{"compound": "TaNbW2", "space_group": "P4mm", "method": "MS0", "volume of the unit cell [Å³]": 66.02, "number of atoms in the cell": 4}
{"compound": "ZnBeS2", "space_group": "I-42d", "method": "r2SCAN+rVV10", "volume of the unit cell [Å³]": 267.0, "number of atoms in the cell": 16}
{"compound": "CdHg3S4", "space_group": "P3m1", "method": "GGA-PBEsol", "volume of the unit cell [Å³]": 405.9, "number of atoms in the cell": 16}
{"compound": "Nb4Se8Sn", "space_group": "#216", "method": "GGA-PBEsol", "volume of the unit cell (52 atoms) [Å³]": 1168}
{"compound": "Cu2HgS3SiTe", "space_group": "#8", "method": "r2SCANh", "volume of the unit cell (16 atoms) [Å³]": 339.8}
{"compound": "half-Heusler HfIrSb", "method": "DFT-LDA", "volume of the unit cell [Å³]": 239.9, "number of atoms in the cell": 12}
{"compound": "MgZn3O4", "space_group": "Amm2", "method": "optB88-vdW", "volume of the unit cell [Å³]": 203.0, "number of formula units Z": 2, "volume per atom [Å³]": 12.69}
{"compound": "KCmGeSe4", "space_group": "P21", "method": "r2SCAN+rVV10", "volume of the unit cell (14 atoms) [Å³]": 399.7}